Computed values

## AlYSc2N4 in #8
HSE06 results
cell volume (48 atoms): 563.6 Å³

## In3Cu5Ni4 in #156
MACE-MPA-0 (machine-learned potential) results
cell volume: 165.0 Å³
number of formula units Z: 1
volume per atom: 13.75 Å³

## YbSb2O4Cl in #123
r2SCAN results
cell volume (Z = 1): 123.0 Å³

## HfZr2WO8 in P-4m2
PET-OMat-S (machine-learned potential) results
cell volume: 133.9 Å³
number of formula units Z: 1